Simulation summary

VZrO4 (P2/c), at 600 kelvin; r²SCAN+U; κL along a: 4.9 W/(m K); κ_lat (b axis): 3.4 W/(m K); c-axis lattice thermal conductivity: 5.3 W/(m K)
Ba0.25Sr0.75MoO4 (I41/a), random solid solution; r²SCAN; E_f: -2.8 eV atom⁻¹
Y2S3 (Ia-3); r²SCAN+rVV10; bulk modulus divided by modulus of rigidity: 2.52; longitudinal sound velocity: 5.46 km/s; transverse speed of sound: 2.78 km/s; mean sound velocity vm: 3.11 km/s; Debye temperature: 316 K; κph,min: 0.71 W/(m K)
NbO2F (Cc); r²SCAN; frequency of the most intense IR-active phonon: 572 cm^-1; intensity of the strongest IR band: 2300 km/mol; total integrated IR intensity: 8765 km/mol; ωLO,max: 1030 cm^-1
GeSnS3Te (P3m1); r²SCAN+D3(BJ); crystal density: 4.984 g/cm³; mean nearest-neighbor separation: 2.573 Å; lattice constant a: 3.618 Å; c-axis lattice parameter: 12.20 Å; average of the 6 shortest interatomic distances from the Ge site: 2.477 Å
CuRh (P4/nmm); r²SCAN; imaginary dielectric function ε2 (interband only) at 3 eV: 14; imaginary dielectric function ε2 (interband only) at 5 eV: 5.0
Ag3Mg2SbO6 (P3112); r²SCAN; rms vibrational amplitude of oxygen in the c direction at 298 K: 0.073 Å; rms displacement of O perpendicular to c at 298 K: 0.079 Å
TiTe2 (Fd-3m); BLYP; lowest optical phonon frequency at Γ (imaginary shown as negative): -36.77 cm^-1
Al2Au2Eu (P4/nmm); r²SCAN; E_f: -0.7 eV atom⁻¹
D03 AlCu3, isolated Na solute atom; r²SCAN; E_sol(Na): 1.67 eV; solution energy of Na at the solubility limit: 1.67 eV; Na solute misfit volume ΔV: 5.1 Å3
ZnCdSe2 (P3m1), at 300 kelvin; r²SCAN+rVV10; phonon thermal conductivity (κph): 5.3 W/(m K); κ_lat without phonon-isotope scattering: 5.4 W/(m K); lattice thermal conductivity of a polycrystal with 100 nm grains: 3.1 W/(m K); thermal diffusivity due to phonons: 3.4 mm²/s; CV: 1.57 MJ/(m³ K); heat-capacity-weighted mean anharmonic linewidth relative to frequency (%): 2.1
MnCuAsS4 (Imma); r²SCAN; volume scaling exponent of the magnetic moment: 1.23; hydrostatic bulk modulus: 80.5 GPa
Y2O4 (C2/m); r²SCAN; effective mass mn* for electrons 40° away from the a axis: 0.69 mₑ; b-axis electron effective mass: 1.7 mₑ; electron effective mass at 40° from the normal to the ab plane: 8.9 mₑ
Tl2GeIBrCl2 (I4mm); r²SCAN+rVV10; E above hull: 30 meV/atom; atomization energy per atom: 2.93 eV atom⁻¹; crystal density: 5.62 g/cm³; heat of formation with spin-orbit effects included: -0.829 eV atom⁻¹
SnCoNiS4 (Imma); r²SCAN+rVV10; largest local moment: 2.21 μ_B; volume magnetization μ0M: 0.09 T; magnitude of the spin polarisation of the Fermi-level density of states: 100 %; magnetic energy difference ΔE = E_other − EFM (lowest-energy other order): -138 meV per magnetic atom
Cm2(C2O4)3·6H2O (P-1); r²SCAN+rVV10; V/N: 10 Å3/atom